Calculated properties

compound; space group; functional; result
CsNa4H5; C2/m; PET-MAD-S 1.6 (machine-learned potential); "unit cell volume 359.2 Å³; number of formula units Z 2; volume per atom 17.96 Å³"
rhombohedral RbBe2(BO3)F2; R-3c, rhombohedral; r2SCAN; "unit cell volume (hexagonal axes) 674.5 Å³; number of atoms in the cell 54"
TaNb3O10; Pm; PBEsol; unit cell volume (14 atoms) 241.7 Å³
tetragonal copper indium germanide (Cu9In2Ge); P4/mmm, tetragonal; LDA; "unit cell volume (12 atoms) 151.8 Å³; volume per atom 12.65 Å³"
Sc2IrSi3; Cm; r2SCAN; "unit cell volume 194.9 Å³; number of formula units Z 2"
half-Heusler LiZnP; -; PBEsol; "unit cell volume 183.7 Å³; number of atoms in the cell 12"
tetragonal CdTaNO2; P4mm, tetragonal; SevenNet-l3i5 (machine-learned potential); "unit cell volume 69.50 Å³; number of formula units Z 1; volume per atom 13.90 Å³"
monoclinic NiTlOF3; P2_1, monoclinic; PBE+U; "unit cell volume 163.4 Å³; number of formula units Z 2; volume per atom 13.62 Å³"